First-principles data

Within DFT (r2SCAN), MoCoGe (space group P-62m) (remark: another spin order may be lower) is found to have a magnetic moment of 1.70 μB per formula unit.

Within DFT (r2SCAN), Pd9P (space group Cm) is found to have a net moment m per formula unit of 0.00 μB.